Computed values

Task: estimate the r2SCAN+rVV10 result for hexagonal yttrium disilicide (10-10)/InGaN2(100) [wurtzite (11-20)] (remark: this method failed a lab check: work of separation).
Answer: separation work 2.33 J/m2

Q: What does r2SCAN+rVV10 shifted to the HSE06 gap give for AlCsP2SSe6 (space group No. 5)?
A: The computed onset–gap separation (E_onset − E_gap) is 0.20 eV, the direct-transition absorption onset at α = 10 × 10⁴ cm⁻¹ is 2.98 eV, the direct-transition absorption coefficient α(589 nm) is 0.00 per μm and the limiting efficiency of a 0.5-micrometre-thick solar cell based on the direct absorption spectrum is 9.5 %.

Task: estimate the r2SCAN+rVV10 result for BaCaAg2Bi2 (space group P-3m1).
Answer: density of states at the Fermi energy 0.016 per eV per atom

Task: estimate the r2SCAN result for Nd2Zn5Pb (space group Cmcm).
Answer: density of states at the Fermi energy 0.39 per eV per atom

Q: What does r2SCAN+rVV10 shifted to the HSE06 gap give for CeCl12Cs2Mg3 (space group No. 166)?
A: The computed onset–gap separation (E_onset − E_gap) is 0.38 eV, the direct-transition absorption onset at α = 10 × 10⁴ cm⁻¹ is 3.19 eV, the direct-transition absorption coefficient α(589 nm) is 0.00 per μm and the limiting efficiency of a 0.5-micrometre-thick solar cell based on the direct absorption spectrum is 9.6 %.

Task: estimate the r2SCAN result for Fe7Si2Y3 (space group No. 166).
Answer: average Bader volume of Y 14.9 Å^3, average Bader volume of Fe 15.7 Å^3 and average Bader volume of Si 15.8 Å^3

Task: estimate the r2SCAN result for Mg5In6Al (space group Immm).
Answer: K_0 48 GPa

Task: estimate the r2SCAN result for Ni12GeSi3 (space group P4/mmm).
Answer: cell volume per atom 10.6 Å³ per atom

Task: estimate the r2SCAN+rVV10 shifted to the HSE06 gap result for CeK2MgS4 (space group No. 10).
Answer: refractive index extrapolated to infinite wavelength 2.21, electronic contribution to the dielectric constant 4.89, refractive index at 589 nm 2.39, Δn (long-wavelength limit) 0.220, birefringence (λ = 589 nm) 0.327 and direct-transition absorption onset at α = 1 × 10⁴ cm⁻¹ 2.67 eV

Q: What does r2SCAN give for BaIrZr (space group No. 129)?
A: The reflectance trough wavelength is 630 nm and the minimum reflectance of the dip is 35 %.

Q: What does r2SCAN+rVV10 give for CsRuCl6 (space group R-3m)?
A: The average Bader charge of Cs is 0.89 e, the average Bader charge of Ru is 1.59 e and the average Bader charge of Cl is -0.41 e.

Task: estimate the r2SCAN+U result for F8Mg2SrV (space group No. 65).
Answer: ΔE to next VB (same spin) 0.11 eV